{"compound": "Ca2VIr3", "space_group": "No. 194", "method": "r2SCAN", "ε″ (interband, 0.5 eV)": 53, "ε″ (interband, 0.75 eV)": 42, "ε″ (interband, 1 eV)": 38, "ε″ (interband, 1.25 eV)": 38, "ε″ (interband, 1.5 eV)": 34, "ε″ (interband, 2 eV)": 25}
{"compound": "Rb4KCd3F12", "space_group": "No. 229", "method": "HSE06", "calculated bandgap energy [eV]": 0.00}